Compound  Space group  Theory  Remark  Formation energy referenced to the F-43m phases of MgMn4Sn and MgAu4Sn [meV atom⁻¹]
Au3 Mg1 Mn1 Sn1  R3m  DFT-HSE06  not the ground state; doubtful: the cell and its end members may not have kept one structure  -489.8